First-principles data

| crystal | symmetry | theory | largest atomic magnetic moment [μB] | magnetization [T] | magnitude of the spin polarization at the Fermi level [%] | ferromagnetic stabilization energy relative to the lowest competing magnetic order [meV per magnetic atom] |
|---|---|---|---|---|---|---|
| MnVF6 | No. 14 | r²SCAN | 3.61 | 0.68 | 100 | 6 |